DFT results

[optPBE-vdW] Li3AgLu4Se8 (P-3m1): unit cell volume (16 atoms) = 369.4 Å³, volume per atom = 23.09 Å³